r2SCAN run on V4Mn5Zn in P4/mmm finished: density of states at the Fermi level = 0.42 per eV per atom
r2SCAN run on cubic HfZrMoNi in F-43m finished: density of states at the Fermi level = 0.49 per eV per atom
r2SCAN run on tetragonal La2Pd4AuGe3 in P-4m2 finished: density of states at the Fermi level = 0.58 per eV per atom
r2SCAN+rVV10 run on tetragonal Sr2IrBiN in P4/mmm finished: density of states at the Fermi level = 0.43 per eV per atom
r2SCAN run on orthorhombic ZrAuZn in Immm finished: density of states at the Fermi level = 0.46 per eV per atom
r2SCAN run on cubic Nb6RhSn in Pm-3 finished: density of states at the Fermi level = 1.42 per eV per atom
r2SCAN+rVV10 run on Ba6As2NSe in P21/c finished: density of states at the Fermi level = 0.26 per eV per atom
r2SCAN run on monoclinic Rh6B2P in C2/m finished: density of states at the Fermi level = 0.37 per eV per atom